Calculated properties

Au on BO<sub>2</sub>-terminated BaZrO<sub>3</sub> under +0% strain with Ca in the oxide surface region and Ru as the first metal layer; GGA-PBEsol; interfacial separation energy 3.23 J m⁻²